First-principles data

SrZr(BO3)2 (space group R-3) | r²SCAN | mh (∥ ab) 1.9 m₀ | c-axis hole effective mass 4.4 m₀
K3InV2Cl9 (space group P-3m1) | r2SCAN+U+rVV10 | mh (∥ ab) 6.0 m₀ | c-axis hole effective mass 3.4 m₀
Ca2CoWO6 (space group R3) | r2SCAN+U | mh (∥ ab) 3.3 m₀ | c-axis hole effective mass 6.8 m₀
V(BF4)2 (space group C2/m) | r2SCAN+U+rVV10 | effective hole mass along a direction tilted 7° from the normal to the a–b plane 24 m₀
CeClF2 (space group Cmcm) | r2SCAN+U | a-axis hole effective mass 28 m₀ | c-axis hole effective mass 30 m₀
SrAg2GeSe2S2 (space group C2) | r²SCAN | mh* (10° from a*) 0.84 m₀ | hole effective mass perpendicular to that direction 0.33 m₀
Mg4Sb2O9 (space group P-3c1) | r²SCAN | mh (∥ ab) 9.8 m₀ | c-axis hole effective mass 1.8 m₀
Ti15VO24 (space group P1) | r2SCAN+U | a-axis hole effective mass 12 m₀
RbNa2AsS4 (space group I-42m) | r2SCAN+rVV10 | mh (∥ ab) 2.6 m₀ | c-axis hole effective mass 2.0 m₀
Mn5Cr3O16 (space group Cm) | r2SCAN+U | a-axis hole effective mass 1.6 m₀ | effective hole mass parallel to b 3.0 m₀ | c-axis hole effective mass 35 m₀
K2LiPS4 (space group Fddd) | r2SCAN+rVV10 | effective hole mass parallel to b 1.1 m₀ | a-axis hole effective mass 1.3 m₀ | c-axis hole effective mass 5.3 m₀
Ba2CaGa2P4 (space group C2/m) | r2SCAN+rVV10 | valence-band hole effective mass at an angle of 8° to c 0.51 m₀ | effective hole mass parallel to b 0.53 m₀ | mh* (8° from a*) 3.1 m₀
SrLaAsTe (space group R3m) | r2SCAN+rVV10 | mh (∥ ab) 0.63 m₀ | c-axis hole effective mass 0.70 m₀
C11H10N2O5S (space group P-1) | r2SCAN+rVV10 | valence-band hole effective mass at an angle of 8° to c 5.1 m₀ | effective mass of holes at 19° to the b-axis 36 m₀
Ra2CaTe3 (space group P-3m1) | r2SCAN+rVV10 | mh (∥ ab) 0.85 m₀ | c-axis hole effective mass 0.49 m₀
BaAcFeO4 (space group I4mm) | r2SCAN+U | mh (∥ ab) 0.80 m₀ | c-axis hole effective mass 22 m₀